DFT-PBE predicts that NiMn2Cl6 (P-1) has a conventional cell volume (18 atoms) of 379.8 Å³.

DFT-r2SCAN gives Ca₂Ag₃Au₃Ga₄ (Imm2) a unit cell volume of 467.7 Å³ and a number of atoms in the cell of 24.

DFT-PBEsol gives SrLaZn2Si2 (P-3m1) a volume of the conventional unit cell of 134.5 Å³ and a number of formula units Z of 1.

DFT-HSE06 gives CdGaAsS (R3m) a unit-cell volume (hexagonal axes, Z = 3) of 289.0 Å³.

DFT-PBEsol predicts that CrPt (P4/mmm) has a unit cell volume (Z = 6) of 160.4 Å³.

DFT-PBEsol gives LaB₂ (I4/mmm) a cell volume V (6 atoms) of 108.9 Å³.

r2SCAN+D3(BJ) predicts that CaZn₄SeTe₄ (Imm2) has a unit cell volume (Z = 2) of 587.8 Å³ and a volume per atom of 29.39 Å³.

DFT-PBEsol gives BaCuBi (P-6m2) a unit cell volume (3 atoms) of 89.14 Å³.

PET-MAD-S 1.6 (machine-learned potential) gives NaMgSb (P4/nmm) a cell volume (Z = 2) of 163.2 Å³.

r2SCAN+rVV10 gives Ti₃Os₃SiP₂ (P6̄2m) a unit cell volume (Z = 1) of 125.5 Å³.

DFT-HSE06 predicts that ZrZnAg (P4/nmm) has a unit cell volume (6 atoms) of 111.0 Å³.

r2SCAN+rVV10 gives MgTe₈ (P1) a unit cell volume (18 atoms) of 599.6 Å³.

DFT-r2SCAN gives Co₄GeB (Pnma) a cell volume V of 246.5 Å³ and a number of formula units Z of 4.

DFT-r2SCAN gives Sc₃Ru₃GaGe₂ (P6̄2m) a unit cell volume (Z = 1) of 144.8 Å³.

MACE-MPA-0 (machine-learned potential) predicts that Be₅Hf (P6/mmm) has a volume of the conventional unit cell of 61.07 Å³, a number of atoms in the cell of 6 and a volume per atom of 10.18 Å³.

DFT-r2SCAN gives monoclinic WO₂ a cell volume V (Z = 4) of 133.1 Å³.

DFT-PBEsol gives PtFe4 (I4/mmm) a cell volume (10 atoms) of 121.3 Å³ and a volume per atom of 12.13 Å³.

DFT-PBEsol gives Cs₄Ca₂Cl₄IBr₃ (Amm2) a cell volume of 1042 Å³ and a number of formula units Z of 2.

DFT-r2SCAN predicts that B1 BeO has a volume of the unit cell (8 atoms) of 47.44 Å³ and a volume per atom of 5.930 Å³.

MS1 gives YNi₄Ga (Cmmm) a cell volume (Z = 2) of 164.5 Å³.

DFT-r2SCAN gives CuMg30GaV16O72 (P3) a volume of the conventional unit cell of 1189 Å³ and a number of formula units Z of 1.

r2SCAN+rVV10 gives L12 Pt₃In (Pm3̄m) a unit-cell volume (4 atoms) of 64.37 Å³.

DFT-PBEsol gives Mg₂SiTe₄ (I4̄2m) a volume of the unit cell of 469.4 Å³, a number of atoms in the cell of 14 and a volume per atom of 33.53 Å³.

DFT-r2SCAN gives RuAuF6 (R-3) (remark: not the ground state) a volume of the unit cell (hexagonal axes, 24 atoms) of 348.3 Å³.

DFT-r2SCAN predicts that Ca₇Ag₂₄CuF₄₈ (Cm) has a unit-cell volume of 2515 Å³, a number of formula units Z of 2 and a volume per atom of 15.72 Å³.

DFT-r2SCAN gives Al3B2P3As2 (R3m) a unit cell volume (hexagonal axes) of 533.6 Å³ and a number of atoms in the cell of 30.

r2SCAN+rVV10 predicts that La₄Bi₂O (P4/nmm) has a volume of the unit cell (Z = 2) of 416.2 Å³ and a volume per atom of 29.73 Å³.

r2SCAN+D3(BJ) gives In₅NP₃As (Cm) a unit cell volume of 470.7 Å³, a number of formula units Z of 2 and a volume per atom of 23.53 Å³.

rev-vdW-DF2 predicts that RuO₄ (C2/c) has a unit cell volume of 306.1 Å³ and a number of atoms in the cell of 20.

PET-OMat-S+D3(BJ) (machine-learned potential) predicts that ordered GaSe₀.₅S₀.₅ (C2/m) has a cell volume (16 atoms) of 370.3 Å³.

DFT-HSE06 predicts that CdSn₄SeTe₄ (I4mm) has a unit cell volume of 608.5 Å³, a number of formula units Z of 2 and a volume per atom of 30.43 Å³.

r2SCAN+rVV10 gives SrNiSeO₆ (P312) a cell volume of 109.1 Å³, a number of atoms in the cell of 9 and a volume per atom of 12.13 Å³.